Calculated properties

According to GGA-PBE, intermetallic CuNiSn2 (space group P-3m1, trigonal) has a unit cell volume (Z = 1) of 73.45 Å³.
According to rev-vdW-DF2, chiolite (Al3Na5F14) has a cell volume V of 517.4 Å³ and a number of atoms in the cell of 44.
According to PET-OMAD-S (machine-learned potential), Ba2SrMoO6 (barium strontium molybdenum oxide) (space group Fm-3m, cubic) has a cell volume (40 atoms) of 625.8 Å³.
At the r2SCAN+rVV10 level, Rb5ErO4 (rubidium erbium oxide) (space group Pmmn, orthorhombic) shows a volume of the conventional unit cell of 487.8 Å³ and a number of atoms in the cell of 20.
According to PET-OMat-S (machine-learned potential), Sr2CaMg6Sb6 (space group P-31m) has a unit cell volume of 452.8 Å³ and a number of atoms in the cell of 15.
At the PET-OMat-S (machine-learned potential) level, B3 magnesium telluride shows a unit cell volume (8 atoms) of 276.3 Å³.
According to r2SCAN+rVV10, Sr3SnS4 (strontium tin sulfide) (space group Pm-3m, cubic) has a unit cell volume (8 atoms) of 212.0 Å³.
According to r2SCAN+D3(BJ)-ATM, CAsO3 (space group R-3m) has a unit cell volume (hexagonal axes) of 340.4 Å³ and a number of atoms in the cell of 30.
According to DFT-LDA, Mg2ZnO3 (magnesium zinc oxide) (space group Immm, orthorhombic) has a unit cell volume (Z = 2) of 109.3 Å³.
According to MACE-MPA-0+D3(BJ) (machine-learned potential), Al5P3As2 (space group C2, monoclinic) has a unit cell volume of 422.2 Å³, a number of formula units Z of 2 and a volume per atom of 21.11 Å³.
According to r2SCAN+U, Rb2V3F8 (space group C2/m) has a unit cell volume (Z = 2) of 446.2 Å³.
According to PET-OMat-S (machine-learned potential), IrCoCdSi (iridium cobalt cadmium silicide) (space group P4mm, tetragonal) has a unit cell volume of 56.18 Å³, a number of atoms in the cell of 4 and a volume per atom of 14.04 Å³.
At the r²SCAN level, WCo2 (space group C2/m) (remark: doubtful: the run may have ended in a false, metastable or unconverged electronic or spin state) shows a conventional cell volume (Z = 4) of 142.5 Å³.
According to PET-OMAD-S (machine-learned potential), half-Heusler RhScTe has a cell volume of 242.5 Å³ and a number of formula units Z of 4.
At the GGA-PBEsol level, AuAg3 (space group P63/mmc) shows a volume of the unit cell (8 atoms) of 134.0 Å³.
At the AM05 level, NbAs (space group P4/nmm) shows a unit cell volume of 67.87 Å³ and a number of formula units Z of 2.
At the HSE level, marshite (copper(I) iodide) shows a conventional cell volume (8 atoms) of 226.3 Å³ and a volume per atom of 28.28 Å³.
At the r2SCAN+rVV10 level, K2TaBr6 (potassium tantalum bromide) (space group P21/c, monoclinic) shows a unit cell volume of 561.2 Å³ and a number of atoms in the cell of 18.
According to HSE, LaBi3Mo4N12 (lanthanum bismuth molybdenum nitride) (space group C2, monoclinic) has a unit-cell volume of 662.8 Å³ and a number of formula units Z of 2.
According to GGA-PBEsol, intermetallic ZrPdLi (space group Fmm2, orthorhombic) has a volume of the unit cell of 199.3 Å³ and a number of atoms in the cell of 12.
According to PBE0, Cu4KAsS4 (space group P21, monoclinic) has a unit cell volume (20 atoms) of 399.8 Å³ and a volume per atom of 19.99 Å³.
At the r²SCAN level, Cu3AlGa2S6 (copper aluminum gallium sulfide) (space group C2/m, monoclinic) shows a unit cell volume (Z = 2) of 456.1 Å³.
At the PET-OMat-S (machine-learned potential) level, cadmium diarsenide (space group I4122, tetragonal) shows a volume of the unit cell (Z = 4) of 319.5 Å³.
At the GGA-PBEsol level, CuCsPo (space group P4/nmm, tetragonal) shows a conventional cell volume (6 atoms) of 197.8 Å³.
According to r²SCAN, AlNbC2 (aluminum niobium carbide) (space group R-3m, rhombohedral) has a unit cell volume (hexagonal axes) of 125.8 Å³, a number of formula units Z of 3 and a volume per atom of 10.49 Å³.
According to GGA-PBEsol, chalcopyrite cadmium silicon arsenide has a volume of the unit cell of 380.1 Å³, a number of formula units Z of 4 and a volume per atom of 23.76 Å³.
At the r²SCAN level, In6AlN7 (indium aluminum nitride) (space group I4/mmm, tetragonal) shows a conventional cell volume (28 atoms) of 339.9 Å³.
At the GGA-PBE level, intermetallic AuCu4Al5 (space group C2/m, monoclinic) shows a conventional cell volume (20 atoms) of 297.2 Å³.
At the r²SCAN level, NaPb2RhO6 (sodium lead rhodium oxide) (space group R3, rhombohedral) shows a volume of the unit cell (hexagonal axes, Z = 3) of 391.5 Å³.
According to r²SCAN, Ge3Sn2SeTe4 (space group I4mm, tetragonal) has a cell volume of 577.7 Å³ and a number of atoms in the cell of 20.
According to HSE, GaLiSi2N4 (space group Pc, monoclinic) has a unit cell volume of 158.2 Å³ and a number of atoms in the cell of 16.
According to PET-OMAD-S (machine-learned potential), 4H-Ag (space group P63/mmc) has a conventional cell volume (4 atoms) of 66.48 Å³.